First-principles data

r2SCAN meta-GGA predicts that the (001) surface of TiRh4Ga3 (P4/mmm) (ending in half a plane of Ga over 2 Rh) has an average surface formation energy of 1.56 J/m^2 and an average tensile surface stress (τ11 + τ22)/2 of 0.7 N/m.

r2SCAN meta-GGA gives the (10-12) surface of LaAuSn (P63mc) (ending in half a plane of Au over Sn and 2 La and, on the other side, ending in half a plane of Au over Sn) an average surface formation energy of 0.94 J/m^2 and an average tensile surface stress (τ11 + τ22)/2 of 0.6 N/m.

r2SCAN meta-GGA gives a (10-10) slab of LaScRh2Ga2 (No. 164) (terminated by LaSc over RhGa and, on the other side, terminated by RhGa over RhGa) an average surface formation energy of 1.60 J/m^2 and an average tensile surface stress (τ11 + τ22)/2 of 0.9 N/m.

r2SCAN meta-GGA predicts that a (110) slab of ScIn(AsO4)2 (No. 119) (terminated by 2 O over ScAs and, on the other side, terminated by 2 O over InAs) has an average surface formation energy of 0.90 J/m^2, an E − E_VBM of occupied surface states of 0.46 eV, an energy of the lowest unoccupied surface state below the CBM of 0.18 eV and an average tensile surface stress (τ11 + τ22)/2 of 2.5 N/m.

r2SCAN+rVV10 gives a (10-11) slab of ordered Sn0.25Ge0.75Te (No. 160) (terminated by Ge over Sn and, on the other side, terminated by 2 Te over 2 Ge) an average surface formation energy of 0.36 J/m^2 and an average tensile surface stress (τ11 + τ22)/2 of 0.0 N/m.

r2SCAN meta-GGA predicts that the (11-21) surface of NbCrSi (P-62m) (ending in 2 Si over 2 Nb and, on the other side, ending in CrSi over Nb) has an average surface formation energy of 2.19 J/m^2 and an average tensile surface stress (τ11 + τ22)/2 of 1.5 N/m.

r2SCAN meta-GGA predicts that a (001) slab of Ta3S5 (No. 1) (terminated by S over S and Ta and, on the other side, terminated by Ta over S and S) has an average surface formation energy of 1.09 J/m^2 and an average tensile surface stress (τ11 + τ22)/2 of 0.0 N/m.

r2SCAN meta-GGA predicts that a (110) slab of TiW7 (No. 229) (terminated by 4 W over TiW3 and, on the other side, terminated by TiW3 over 4 W) has an average surface formation energy of 3.37 J/m^2 and an average tensile surface stress (τ11 + τ22)/2 of 4.5 N/m.

r2SCAN+rVV10 predicts that a (10-11) slab of Y8P3Te4S (No. 166) (terminated by a half layer of Y over 2 Y and P2Te2 and, on the other side, terminated by a half layer of Y over PTe2S) has an average surface formation energy of 1.50 J/m^2 and an average tensile surface stress (τ11 + τ22)/2 of 0.4 N/m.

r2SCAN meta-GGA predicts that a (100) slab of EuAl2 (No. 227) (terminated by 2 Al over Eu and, on the other side, terminated by Eu over 2 Al) has an average surface formation energy of 1.15 J/m^2 and an average tensile surface stress (τ11 + τ22)/2 of 0.7 N/m.

r2SCAN+rVV10 gives a (221) slab of AgGaTeS (No. 9) (terminated by AgGa2Te2S over S and, on the other side, terminated by AgS over AgGa2Te2S) an average surface formation energy of 0.49 J/m^2 and an average tensile surface stress (τ11 + τ22)/2 of 0.3 N/m.

r2SCAN meta-GGA predicts that a (110) slab of Cu2ZnSiSe2S2 (No. 5) (terminated by a half layer of Zn over Se and, on the other side, terminated by a half layer of Zn over S) has an average surface formation energy of 0.55 J/m^2 and an average tensile surface stress (τ11 + τ22)/2 of -0.3 N/m.

r2SCAN meta-GGA gives a (111) slab of YCuAgIn (No. 216) (terminated by a half layer of Cu over Y and, on the other side, terminated by a half layer of Cu over In) an average surface formation energy of 1.25 J/m^2 and an average tensile surface stress (τ11 + τ22)/2 of 1.4 N/m.

r2SCAN meta-GGA predicts that a (10-10) slab of Y3AgAu2In3 (No. 189) (terminated by In over Au and, on the other side, terminated by YAgIn over In) has an average surface formation energy of 1.26 J/m^2 and an average tensile surface stress (τ11 + τ22)/2 of 1.2 N/m.